Computed values

With DFT-r2SCAN, we obtain for YMgAg in P-62m a unit cell volume of 211.4 Å³ and a number of formula units Z of 3.
Calculations on Ca<sub>6</sub>Ti<sub>6</sub>GeF<sub>40</sub> in P1, No. 1 with r2SCAN+U yield a unit-cell volume (53 atoms) of 851.7 Å³ and a volume per atom of 16.07 Å³.
With DFT (LDA), we obtain for ScSiGeNbO8 in I-4m2 a volume of the unit cell (24 atoms) of 252.2 Å³.
With DFT-r2SCAN, we obtain for Gd<sub>2</sub>MgAl<sub>2</sub> in P4/mbm, No. 127 a unit-cell volume (10 atoms) of 251.3 Å³.
With DFT-HSE06, we obtain for Nb<sub>4</sub>Rh in I4/m, No. 87 a volume of the conventional unit cell (Z = 2) of 169.0 Å³.
With DFT-r2SCAN, we obtain for L12 Pt3Pb in Pm-3m a unit cell volume of 68.60 Å³ and a number of formula units Z of 1.
With DFT-r2SCAN, we obtain for La<sub>2</sub>Fe<sub>3</sub>Si<sub>5</sub> in Ibam, No. 72 a unit cell volume of 668.8 Å³, a number of atoms in the cell of 40 and a volume per atom of 16.72 Å³.
With SevenNet-l3i5 (machine-learned potential), we obtain for Zr3SiO8 in Pmmm a cell volume of 126.2 Å³ and a number of atoms in the cell of 12.
Calculations on TaGe in F-43m, No. 216 with PET-OMat-S (machine-learned potential) yield a cell volume V (8 atoms) of 199.5 Å³.
With DFT-r2SCAN, we obtain for KInO<sub>2</sub> in R-3m, No. 166 a volume of the conventional unit cell (hexagonal axes) of 173.8 Å³ and a number of formula units Z of 3.
With DFT (LDA), we obtain for orthorhombic molybdenum nickel boride a unit cell volume (Z = 2) of 99.00 Å³ and a volume per atom of 9.900 Å³.
Calculations on potassium tribromide in R-3m, No. 166 with TM yield a cell volume (hexagonal axes) of 546.5 Å³, a number of formula units Z of 3 and a volume per atom of 45.54 Å³.
Calculations on Hf<sub>3</sub>CuBi in C2/m, No. 12 with DFT-r2SCAN yield a unit cell volume (20 atoms) of 421.6 Å³.
With DFT-r2SCAN, we obtain for TiPtAuCu in I-4m2, No. 119 a unit cell volume of 118.3 Å³ and a number of atoms in the cell of 8.
Calculations on Ta<sub>2</sub>InSe<sub>2</sub>S<sub>2</sub> in Imm2, No. 44 with DFT-PBEsol yield a conventional cell volume (Z = 2) of 309.4 Å³ and a volume per atom of 22.10 Å³.
With DFT-PBEsol, we obtain for lithium metaniobate in P4/mbm, No. 127 a unit-cell volume of 112.2 Å³, a number of formula units Z of 2 and a volume per atom of 11.22 Å³.
Calculations on BaRhIrSn<sub>2</sub> in P4/nmm, No. 129 with DFT-PBEsol yield a unit-cell volume (10 atoms) of 227.7 Å³ and a volume per atom of 22.77 Å³.
With DFT-r2SCAN, we obtain for rhombohedral lanthanum iron oxide in R-3c, No. 167 a unit cell volume (hexagonal axes, Z = 6) of 365.1 Å³.
With optB86b-vdW, we obtain for Ga2SiTe in I-42d a unit cell volume (Z = 4) of 418.9 Å³ and a volume per atom of 26.18 Å³.
With DFT-PBEsol, we obtain for Ru<sub>4</sub>Zn<sub>2</sub>SnGe in P4/mmm, No. 123 a volume of the conventional unit cell (8 atoms) of 111.8 Å³ and a volume per atom of 13.97 Å³.
Calculations on P2S5 in Fdd2 with SevenNet-l3i5+D3(BJ) (machine-learned potential) yield a cell volume of 1363 Å³ and a number of atoms in the cell of 56.
Calculations on Pb<sub>2</sub>Cd<sub>2</sub>SSe<sub>3</sub> in R3m, No. 160 with SG4 yield a cell volume (hexagonal axes) of 756.1 Å³ and a number of formula units Z of 3.
With DFT-PBEsol, we obtain for BaTiSe3 in P63/mmc a unit cell volume of 247.0 Å³ and a number of formula units Z of 2.
With DFT-r2SCAN, we obtain for IrNi<sub>2</sub>Cu<sub>2</sub> in Imm2, No. 44 a cell volume of 118.3 Å³, a number of atoms in the cell of 10 and a volume per atom of 11.83 Å³.